DFT results

Task: estimate the PBE result for ordered PbSe0.5Te0.5 (P-4m2).
Answer: unit cell volume (4 atoms) 179.1 Å³ and volume per atom 44.78 Å³